Simulation summary

* tetragonal LaRuAsO in P4/nmm: DFT (r2SCAN) energy above the hull (EAH) 0.0 meV atom⁻¹, cohesive energy Ec 6.08 eV per atom, electronic DOS g(EF) 0.21 per eV per atom, γ_band 2.00 mJ/(mol K²), density ρ 7.54 g/cm³
* orthorhombic Y₇Co₂S₂ in Imm2: DFT (r2SCAN) energy above the hull (EAH) 68 meV atom⁻¹, cohesive energy Ec 4.83 eV per atom, electronic DOS g(EF) 0.58 per eV per atom, γ_band 15.1 mJ/(mol K²), density ρ 5.08 g/cm³
* half-Heusler YbPtSb: DFT (r2SCAN) energy above the hull (EAH) 5 meV atom⁻¹, cohesive energy Ec 4.56 eV per atom, electronic DOS g(EF) 1.65 per eV per atom, γ_band 11.67 mJ/(mol K²), density ρ 11.48 g/cm³, formation energy E_f calculated with spin–orbit coupling (SOC) -1.150 eV per atom; vs observed: Sommerfeld coefficient = 9000 mJ/(mol K²) (single crystal, C/T extrapolated to 0 K from below the Neel temperature, specific heat)
* monoclinic Ba₈RhAu₂Sb in P2/m: DFT (r2SCAN) energy above the hull (EAH) 70 meV atom⁻¹, cohesive energy Ec 3.16 eV per atom, electronic DOS g(EF) 0.60 per eV per atom, γ_band 17.2 mJ/(mol K²), density ρ 4.85 g/cm³, formation energy E_f calculated with spin–orbit coupling (SOC) -0.562 eV per atom
* TbPd2Ga in Pnma: DFT (r2SCAN) energy above the hull (EAH) 0.0 meV atom⁻¹, electronic DOS g(EF) 0.52 per eV per atom, γ_band 4.92 mJ/(mol K²), density ρ 10.07 g/cm³
* Ti5Al2Sb in I4/mcm: DFT (r2SCAN) energy above the hull (EAH) 75 meV atom⁻¹, cohesive energy Ec 4.54 eV per atom, electronic DOS g(EF) 0.84 per eV per atom, γ_band 15.84 mJ/(mol K²), density ρ 4.95 g/cm³, formation energy E_f calculated with spin–orbit coupling (SOC) -0.394 eV per atom
* La3Pt3Si7 in Amm2: DFT (r2SCAN) energy above the hull (EAH) 3 meV atom⁻¹, cohesive energy Ec 5.75 eV per atom, electronic DOS g(EF) 0.35 per eV per atom, γ_band 10.8 mJ/(mol K²), density ρ 8.00 g/cm³, formation energy E_f calculated with spin–orbit coupling (SOC) -1.012 eV per atom
* orthorhombic Nb₃AlC in Cmcm: DFT (r2SCAN) energy above the hull (EAH) 5 meV atom⁻¹, cohesive energy Ec 6.62 eV per atom, electronic DOS g(EF) 0.41 per eV per atom, γ_band 4.80 mJ/(mol K²), density ρ 7.01 g/cm³